DFT results

compound; symmetry; system; method; remark; result
CaAgScSe3; P21/m; -; r2SCAN shifted to the HSE06 gap; -; "theoretical absorption onset energy minus bandgap 0.77 eV; direct optical absorption onset E_onset at 10 μm⁻¹ 2.73 eV; optical absorption coefficient for vertical transitions at a wavelength of 589 nm 1.3 per μm; limiting efficiency of a 0.5-micrometre-thick solar cell based on the direct absorption spectrum 18.1 %"
Y3Rh2PtSn3; P-62m; -; DFT-r2SCAN; -; "bare Drude plasma energy 3.59 eV; lowest unscreened intraband plasma energy over electric-field directions 2.71 eV; lowest volume plasmon energy Ep 14.15 eV; percentage of solar radiation absorbed by an opaque slab 49 %; luminous transmittance of a 10 nm thick film 23 %; width of the photon-energy range with hyperbolic dispersion 0.00 eV"
half-Heusler ZrPtSn; -; -; DFT-r2SCAN; -; "αe 0.295; electron polaron binding energy 7.3 meV; electron polaron mass 0.89 m_0; valence-band Fröhlich constant 0.295; hole polaron binding energy 7.3 meV; m* (hole polaron) 0.88 m_0"
Ca2TeS; R3m; -; r2SCAN+rVV10; -; bulk modulus B0 33 GPa
WCoIr2; Amm2; -; DFT-r2SCAN; -; "average QTAIM charge of W 1.18 e; average QTAIM charge of Co 0.17 e; average QTAIM charge of Ir -0.67 e"
InGa4P3Bi2; R3m; -; DFT-PBEsol; -; ΔEf -0.08 eV atom⁻¹
NdYO2(O2); Cm; temperature: 300; DFT-r2SCAN; -; "r2SCAN-BTE phonon thermal conductivity at 300 K, maximised over all directions 11.42 W m-1 K-1; average LTC at 300 K excluding isotope scattering, from r2SCAN Boltzmann transport calculations 10.54 W m-1 K-1; four-phonon contribution to the total scattering rate of heat-carrying phonons at 300 K (BTE, r2SCAN) 4.6 %; mean free path above which phonons carry half of the heat at 300 K (Boltzmann transport, r²SCAN) 39.3 nm; r2SCAN-BTE κl ∥ a at 300 K 11.16 W m-1 K-1; lattice thermal conductivity along the b axis at 300 K (BTE, r2SCAN) 11.30 W m-1 K-1"
MgAg4Bi; F-43m; -; DFT-r2SCAN; -; bulk modulus B0 78 GPa
KMgHF2; Pmma; -; r2SCAN+rVV10; -; average volume per atom 12.5 Å3/atom
SrSbAs; P21/m; -; r2SCAN+rVV10; -; Fermi-level density of states 0.27 per eV per atom
Aurivillius-phase SrBi2Ta2O9; Cmc21; Li on Sr's site; r2SCAN with HSE06 band edges; -; "(0/-1) thermodynamic transition level above the valence band edge 0.84 eV; (0/-1) thermodynamic transition level below the conduction band edge 2.92 eV"
Na4Si23; Pm-3n; -; DFT-r2SCAN; -; "average Bader volume of Na 10.8 Å3; average Bader volume of Si 21.2 Å3"
SrLa2Te3; Immm; -; r2SCAN+rVV10; -; "modulus of the lanthanum nuclear quadrupole coupling e²Qq/h 4.84 MHz; max. NQR freq. (La) 1.02 MHz"
BiAuSe2 (10-2); P2/m; -; r2SCAN+rVV10; perhaps lowered by a distortion; surface formation energy 0.29 J m-2
Sc2TaRu5Si2; P4/mbm; -; DFT-r2SCAN; -; resistivity–mean free path product along the worst axis 36.3 ×10⁻¹⁶ Ω m²
2H-SiC; P63mc; Ti on Si's site; r2SCAN with HSE06 band edges; -; "unpaired-spin count for q = 0 0.00; unpaired-spin count for q = -1 1"